According to PBEsol+DMFT, SrNbPS2 (P4/mmm) has an electronic heat capacity coefficient of 4.110 mJ/(mol K²).

According to PBEsol+DMFT, the vanadium telluride V3Te (Pm-3m) has an electronic heat capacity coefficient of 12.348 mJ/(mol K²).

At the PBEsol+DMFT level, intermetallic Ta2Cr(001) (I4/mmm) (4.8 Å thick) shows an electronic heat capacity coefficient of 6.792 mJ/(mol K²).

At the PBEsol+DMFT level, ZrTiSb2 (R-3m) shows an electronic heat capacity coefficient of 10.960 mJ/(mol K²).

According to PBEsol+DMFT, the lanthanum copper oxide LaCuO3 (R-3c) (+1% [11-20] uniaxial strain) has an electronic heat capacity coefficient of 3.630 mJ/(mol K²).

According to PBEsol+DMFT, BaNiPdP4 (I-4m2) (-1.5% uniaxial strain along [100]) has an electronic heat capacity coefficient of 5.376 mJ/(mol K²).

At the PBEsol+DMFT level, intermetallic Hf5Pd (P4/mmm) shows an electronic heat capacity coefficient of 12.702 mJ/(mol K²).

According to PBEsol+DMFT, the vanadium selenide V2Se3 (P21/m) has an electronic heat capacity coefficient of 16.170 mJ/(mol K²).

According to PBEsol+DMFT, a (10-10)-oriented surface of vanadium chromium boride V2CrB6 (P6/mmm) (8.9 Å thick) has an electronic heat capacity coefficient of 13.761 mJ/(mol K²).

At the PBEsol+DMFT level, a (001)-oriented surface of molybdenum iridium nickel germanide Mo2IrNiGe2 (P-4m2) (18.9 Å thick) shows an electronic heat capacity coefficient of 31.062 mJ/(mol K²).

At the PBEsol+DMFT level, L12 TiRh3 shows an electronic heat capacity coefficient of 9.452 mJ/(mol K²). Experiment gives it a Sommerfeld coefficient of 11.4 mJ/(mol K²) (low-temperature specific heat).

At the PBEsol+DMFT level, a nanosheet of nickel selenide NiSe (P-3m1) (1-layer) shows an electronic heat capacity coefficient of 4.492 mJ/(mol K²).

At the PBEsol+DMFT level, the barium lanthanum titanium oxide BaLaTi2O6 (P4/mmm) shows an electronic heat capacity coefficient of 11.61 mJ/(mol K²).

At the PBEsol+DMFT level, intermetallic Co5Al (P-62m) ((0001) plane strained biaxially by +2%) shows an electronic heat capacity coefficient of 62.64 mJ/(mol K²).

At the PBEsol+DMFT level, the barium ruthenium phosphide BaRuP (P4/nmm) shows an electronic heat capacity coefficient of 4.884 mJ/(mol K²).

According to PBEsol+DMFT, intermetallic LaY2Co4Ga2 (C2/m) (+2.25% [001] uniaxial strain) has an electronic heat capacity coefficient of 39.231 mJ/(mol K²).

At the PBEsol+DMFT level, a (100)-oriented surface of praseodymium titanium germanide PrTiGe (P4/nmm) (8.0 Å thick) shows an electronic heat capacity coefficient of 10.284 mJ/(mol K²).

At the PBEsol+DMFT level, the hafnium titanium gallium carbide HfTiGaC (P-3m1) shows an electronic heat capacity coefficient of 3.168 mJ/(mol K²).

At the PBEsol+DMFT level, the rhodium boride RhB (I41md) shows an electronic heat capacity coefficient of 1.608 mJ/(mol K²).

According to PBEsol+DMFT, intermetallic Ta2Co (I4/mcm) (-1.6% [001] uniaxial strain) has an electronic heat capacity coefficient of 5.670 mJ/(mol K²).

At the PBEsol+DMFT level, CaRh3InGe (P-6m2) shows an electronic heat capacity coefficient of 8.400 mJ/(mol K²).

According to PBEsol+DMFT, V3Zn6Al2Ga (C2/m) (-2.25% biaxial strain in the (001) plane, other dimensions held) has an electronic heat capacity coefficient of 12.82 mJ/(mol K²).

According to PBEsol+DMFT, CuPSe (Pmn21) has an electronic heat capacity coefficient of 2.466 mJ/(mol K²).

According to PBEsol+DMFT, the titanium tin telluride TiSnTe4 (P3m1) ((0001) plane strained biaxially by -1.5%) has an electronic heat capacity coefficient of 6.216 mJ/(mol K²).

According to PBEsol+DMFT, intermetallic HfPd9Ga2 (P4/mmm) (lattice fixed to that of HfPd9Sn2) has an electronic heat capacity coefficient of 17.58 mJ/(mol K²).

At the PBEsol+DMFT level, intermetallic Sc2Ni2Sn (Cmmm) shows an electronic heat capacity coefficient of 7.795 mJ/(mol K²).

At the PBEsol+DMFT level, intermetallic RuIrNiAl3 (P3m1) shows an electronic heat capacity coefficient of 8.178 mJ/(mol K²).

At the PBEsol+DMFT level, Nb2Ta2CN3 (P3m1) shows an electronic heat capacity coefficient of 10.288 mJ/(mol K²).

At the PBEsol+DMFT level, the strontium calcium cobalt sulfide Sr2CaCoS6 (P21/c) shows an electronic heat capacity coefficient of 69.27 mJ/(mol K²).

At the PBEsol+DMFT level, intermetallic VMnGa (I4mm) shows an electronic heat capacity coefficient of 14.487 mJ/(mol K²).

According to PBEsol+DMFT, GdCoSi (P4/nmm) has an electronic heat capacity coefficient of 9.156 mJ/(mol K²).

According to PBEsol+DMFT, intermetallic Ti3Ag5 (Amm2) has an electronic heat capacity coefficient of 70.360 mJ/(mol K²).